Task: estimate the r2SCAN meta-GGA result for orthorhombic Sr5PdCd2 in Fmmm.
Answer: theoretical density 4.36 g/cm3, cohesive energy 2.25 eV atom⁻¹ and N(EF) 0.65 per eV per atom

Task: estimate the r2SCAN meta-GGA result for KAlO2 in P41212.
Answer: theoretical density 2.79 g/cm3, energy above the convex hull of competing phases 8 meV per atom and cohesive energy 5.33 eV atom⁻¹

Q: What does r2SCAN+rVV10 give for tetragonal NaBiV2O6 in P4mm?
A: The theoretical density is 5.73 g/cm3, the energy above the convex hull of competing phases is 44 meV per atom and the cohesive energy is 5.35 eV atom⁻¹.

Task: estimate the r2SCAN+rVV10 result for VPtAl in F-43m.
Answer: theoretical density 9.11 g/cm3, energy above the convex hull of competing phases 204 meV per atom and cohesive energy 5.53 eV atom⁻¹

Task: estimate the r2SCAN+U result for orthorhombic SrVF4 in Cmc21.
Answer: theoretical density 4.15 g/cm3 and energy above the convex hull of competing phases 37 meV per atom

Q: What does r2SCAN+rVV10 give for Lu4ReTe2 in R-3m?
A: The theoretical density is 10.40 g/cm3, the energy above the convex hull of competing phases is 414 meV per atom, the cohesive energy is 4.92 eV atom⁻¹ and the N(EF) is 0.43 per eV per atom.

Task: estimate the r2SCAN+U result for monoclinic Ca3Mn2O5 in C2/m.
Answer: theoretical density 4.09 g/cm3 and energy above the convex hull of competing phases 21 meV per atom

Q: What does r2SCAN meta-GGA give for trigonal SrGaSiH in P3m1?
A: The theoretical density is 4.13 g/cm3, the energy above the convex hull of competing phases is -18 meV per atom and the cohesive energy is 3.42 eV atom⁻¹.

Q: What does r2SCAN+U give for KFe3Nb4O12 in Im-3?
A: The theoretical density is 5.56 g/cm3 and the N(EF) is 0.34 per eV per atom.

In experiments on Co9S8 (Fm-3m), the density is 5.321 g/cm³ (pycnometry) and the cohesive energy is 4.23 eV per atom.
Q: What does r2SCAN meta-GGA give for cobalt pentlandite (Co9S8)?
A: The theoretical density is 5.70 g/cm3, the cohesive energy is 4.32 eV atom⁻¹ and the N(EF) is 0.299 per eV per atom.

Task: estimate the r2SCAN+rVV10 result for TaI2Cl2 in Immm.
Answer: theoretical density 5.57 g/cm3 and cohesive energy 3.89 eV atom⁻¹

Task: estimate the r2SCAN+rVV10 result for tetragonal thallium indium ditelluride.
Answer: theoretical density 7.27 g/cm3, energy above the convex hull of competing phases -82 meV per atom and cohesive energy 2.98 eV atom⁻¹

Experimentally, VO2 (P21/c) has a density of 4.65 g/cm³. Experimentally, VO2 (P21/c) has a cohesive energy of 5.96 eV per atom (heats of formation).
Task: estimate the r2SCAN meta-GGA result for VO2 in Pnma.
Answer: theoretical density 4.19 g/cm3, energy above the convex hull of competing phases 85 meV per atom, cohesive energy 6.00 eV atom⁻¹ and N(EF) 0.44 per eV per atom

Task: estimate the r2SCAN meta-GGA result for cubic Sr3SnS4 in Pm-3m.
Answer: theoretical density 3.94 g/cm3 and cohesive energy 4.51 eV atom⁻¹

Q: What does r2SCAN meta-GGA give for trigonal AsOF in P31?
A: The theoretical density is 2.92 g/cm3 and the cohesive energy is 3.88 eV atom⁻¹.

Q: What does DFT (PBEsol) give for tetragonal Al3GaN4 in P-4m2?
A: The theoretical density is 4.010 g/cm3, the average nearest-neighbor distance is 1.901 Å, the length of lattice vector a is 3.120 Å, the c lattice constant is 8.795 Å and the Al-site bond length averaged over the 4 nearest neighbours is 1.897 Å.

Q: What does r2SCAN meta-GGA give for trigonal Ca2Au2BiSb in P3m1?
A: The theoretical density is 8.79 g/cm3, the energy above the convex hull of competing phases is 30 meV per atom, the cohesive energy is 3.48 eV atom⁻¹ and the N(EF) is 0.03 per eV per atom.

As measured, YH3 (hexagonal close-packed) has a density of 3.946 g/cm³ (X-ray density).
Task: estimate the r2SCAN meta-GGA result for hexagonal YH3 (yttrium trihydride) in P63/mmc.
Answer: theoretical density 3.97 g/cm3, energy above the convex hull of competing phases 8 meV per atom, cohesive energy 3.49 eV atom⁻¹ and N(EF) 0.02 per eV per atom

Q: What does r2SCAN+rVV10 give for monoclinic NaPt2AlO6 in C2?
A: The theoretical density is 7.04 g/cm3, the energy above the convex hull of competing phases is 31 meV per atom and the cohesive energy is 4.95 eV atom⁻¹.

Task: estimate the r2SCAN meta-GGA result for tetragonal SrIr2Ga2 in I4/mmm.
Answer: theoretical density 10.61 g/cm3, cohesive energy 4.99 eV atom⁻¹ and N(EF) 0.182 per eV per atom

Q: What does r2SCAN meta-GGA give for Ca4FeCo(CN)4 in C2/m?
A: The theoretical density is 3.12 g/cm3, the cohesive energy is 5.34 eV atom⁻¹ and the N(EF) is 0.091 per eV per atom.

Q: What does r2SCAN+rVV10 give for cubic NpHfC2 in Fm-3m?
A: The theoretical density is 14.63 g/cm3, the energy above the convex hull of competing phases is 863 meV per atom, the cohesive energy is 6.57 eV atom⁻¹ and the N(EF) is 0.54 per eV per atom.

Q: What does DFT (PBE) give for YPdSn in P-62m?
A: The theoretical density is 7.88 g/cm3, the energy above the convex hull of competing phases is -57 meV per atom, the cohesive energy is 4.63 eV atom⁻¹ and the N(EF) is 0.39 per eV per atom.

Measurements on TiFe (Pm-3m) find a density of 6.5 g/cm³ (CsCl type) and a = 2.976 Å (superlattice lines not definitely detectable, X-ray diffraction).
Q: What does DFT (PBEsol) give for CsCl-type TiFe?
A: The theoretical density is 6.962 g/cm3, the average nearest-neighbor distance is 2.523 Å, the length of lattice vector a is 2.914 Å and the Fe-site bond length averaged over the 8 nearest neighbours is 2.523 Å.